Computed values

Task: estimate the r2SCAN result for GeSb2Se4 (space group R-3m).
Answer: optical permittivity ε_opt 20.94, lowest optical phonon frequency ω_opt(Γ) -31 cm-1, maximum zone-center phonon frequency with LO-TO splitting 208 cm-1, mean Born effective charge Z* of germanium 4.99 e and maximum refractive index n over all polarization directions 5.09

Q: What does PBEsol give for YAlTaNbO8 (space group P2) (-1% uniaxial strain along [010])?
A: The reciprocal of the direction-averaged inverse hole effective mass is 2.286 m₀, the strain-induced change in total energy is 0.478 meV/atom and the uniaxial stress σ (positive in tension) is -1.351 GPa.